First-principles data

| formula | space group | method | remark | result |
|---|---|---|---|---|
| InAu6Sb | I4/mmm | r²SCAN | - | cell volume V (16 atoms) 308.7 Å³ |
| Ga5InP5Sb | P3m1 | HSE06 | - | volume of the unit cell 271.1 Å³; number of formula units Z 1 |
| Ni3IrSi4 | Pm | GFN1-xTB (tight binding) | doubtful: it relaxed to a cell whose proportions differ from the given one's by over 8% | volume of the conventional unit cell (8 atoms) 113.8 Å³ |
| Th4N5H | P2/m | r²SCAN | - | unit cell volume (10 atoms) 164.2 Å³; volume per atom 16.42 Å³ |
| Ca12EuSr | R-3 | r²SCAN | - | conventional cell volume (hexagonal axes, Z = 3) 1847 Å³; volume per atom 43.99 Å³ |
| MoZrS4 | P-6m2 | rVV10 | - | unit cell volume 123.5 Å³; number of atoms in the cell 6 |
| Zn6SeSTe4 | P3 | Stillinger-Weber (force field) | - | volume of the conventional unit cell (12 atoms) 311.2 Å³; volume per atom 25.94 Å³ |
| Li2CoS2 | I-4m2 | r2SCAN+rVV10 | - | unit cell volume (Z = 8) 654.8 Å³ |
| γ-FeO(OH) | Cmc21 | r2SCAN+rVV10 | - | unit cell volume (Z = 4) 145.6 Å³ |
| Zn2EuP2 | P-3m1 | PBEsol | - | unit-cell volume 94.02 Å³; number of atoms in the cell 5; volume per atom 18.80 Å³ |
| MgBa2O3 | Immm | r2SCAN+rVV10 | - | volume of the conventional unit cell (Z = 2) 209.3 Å³ |
| CsHS | R3m | SevenNet-0 (machine-learned potential) | doubtful: it relaxed to a cell whose proportions differ from the given one's by over 8% | unit-cell volume (hexagonal axes) 279.4 Å³; number of atoms in the cell 9 |